First-principles data

Compound, Space group, Case, measured, Theory, Surface electron affinity χ [eV]
triclinic C₁₇H₉Cl₂NO₃Pb, No. 2, "(100)-oriented surface, terminated by H over Cl, from the bulk band edges", -, r²SCAN+rVV10, 4.5
ZnAlCrS4, Imma, "(110) surface, ending in half a plane of Zn over 2 S, from the bulk band edges", -, HSE, 4.2
BaLa2SnO6, P21/c, "(001) surface, 17.4 Å film", -, HSE, 0.9
triclinic F₆MnNb, No. 2, "(101)-oriented surface, terminated by F over 2 F, from the bulk band edges", -, HSE, 3.9
SrCuInSe3, P21/m, "(010) surface, 10.1 Å film", -, HSE, 3.7
rhombohedral AlFe₄Si₂V, No. 166, "(10-11)-oriented surface, terminated by Fe over Si, Fe and V, from the bulk band edges", -, r²SCAN, 3.6
alpha-La₂S₃, -, "(201)-oriented surface, terminated by half a plane of S over S (out of LaS), half a plane of La, La (out of LaS), half a plane of S and S, from the bulk band edges", -, HSE, 3.8
monoclinic Br₄CrLi, No. 10, "free-standing 2D crystal, number of layers: 3", -, HISS, 4.9
monoclinic C₅H₁₀CuO₆, No. 4, "(001)-oriented surface, terminated by O over 2 H, from the bulk band edges", -, r²SCAN+rVV10, 4.7
trigonal O₆TaTi₂, No. 162, "(11-20)-oriented surface, 9.9-Å-thick slab", -, HSE, 3.7
monoclinic O₃SrTi, No. 11, "(100)-oriented surface, 16.1-Å-thick slab", O3SrTi (Pm-3m): surface electron affinity 3.9 eV, r²SCAN, 1.9
trigonal Ca₄O₉V₂, No. 165, "(10-10)-oriented surface, terminated by 2 Ca over O, from the bulk band edges", -, r²SCAN, 1.3